AgInSe2 (R-3m) | hybrid DFT (HSE06) | volume of the conventional unit cell (hexagonal axes) 272.0 Å³ | number of atoms in the cell 12
tetragonal GaCd2CuTe4 (No. 82) | HSE12s | unit cell volume 501.3 Å³ | number of formula units Z 2 | volume per atom 31.33 Å³